DFT results

| crystal | space group | method | result |
|---|---|---|---|
| Zr2Hf2CoIrSi4 | C222 | BEEF-vdW | unit cell volume (20 atoms) 341.3 Å³ |
| Y2RhHg | Fm-3m | DFT-PBEsol | unit cell volume 350.2 Å³; number of formula units Z 4 |